Calculated properties

Ba4Ti11O26 (space group P1)
functional: r²SCAN
strongest infrared line: 516 cm-1
strongest infrared line's intensity: 4438 km/mol
total infrared intensity: 66627 km/mol
highest polar longitudinal frequency: 920 cm-1

aluminum arsenide (AlAs), migration of the B interstitial, singly positive
functional: RPA+ on HSE06's orbitals
migration barrier (in all three dimensions): 0.43 eV

Hf6CoSn2 (space group P-62m)
functional: r²SCAN
states at the Fermi level: 0.64 per eV per atom

TlFe2Br8 (space group C2/m)
functional: r2SCAN+U+rVV10
volume: 32 Å³/atom

CaScSb (space group P4/nmm)
functional: r2SCAN+rVV10
bulk modulus: 54 GPa

MgPd7Sb2As2 (001) surface (space group C2/m), 15.0 Å thick film
functional: r²SCAN
work function: 4.8 eV

Mg4RhPd2 (space group Cmmm)
functional: r²SCAN
absorption of a small sphere in water (400 to 700 nm): 26 μm²/μm³
absorption of a small sphere in water (700 to 1350 nm): 4.7 μm²/μm³

Cu2Ga2SeS3 (space group C2), Cr_Cu, at the defect's most favorable μ limit
functional: r2SCAN with HSE06 band edges
formation energy with Fermi level at valence band top (charge +2): 0.99 eV
formation energy with Fermi level at valence band top (charge +1): 0.44 eV
formation energy with Fermi level at valence band top (charge 0): 1.36 eV